1. Li3PrBi2 (space group P-3m1), electrons: r2SCAN+SOC (remark: The undoped crystal's own electrons and holes change the coefficient by 10 μV/K or more up to 10²¹ per cm³ at 300 K, up to 10²¹ at 600 K and up to 10²¹ at 900 K, and the second set's often at heavier doping and lower temperature too. Those values hang on the overlap, and on giving electrons and holes the same relaxation time. r2SCAN can close a real gap. In the DFT code and without spin-orbit coupling, HSE06 gives these bands no gap) Seebeck coefficient at 300 K (doping 1e+18 per cm³) -13 μV/K, Seebeck coefficient at 300 K (doping 1e+19 per cm³) -13 μV/K, Seebeck coefficient at 300 K (doping 1e+20 per cm³) -17 μV/K, Seebeck coefficient at 300 K (doping 1e+21 per cm³) -34 μV/K
2. GaAlSb2 (space group P-4m2), electrons: r2SCAN+SOC (remark: The undoped crystal's own electrons and holes change the coefficient by 10 μV/K or more up to 10¹⁸ per cm³ at 900 K, and the second set's often at heavier doping and lower temperature too. Those values hang on the gap, and on giving electrons and holes the same relaxation time. r2SCAN usually makes a gap too narrow. HSE06 gives these bands a gap of 0.86 eV) Seebeck coefficient at 300 K (doping 1e+18 per cm³) -309 μV/K, Seebeck coefficient at 300 K (doping 1e+19 per cm³) -134 μV/K, Seebeck coefficient at 300 K (doping 1e+20 per cm³) -50 μV/K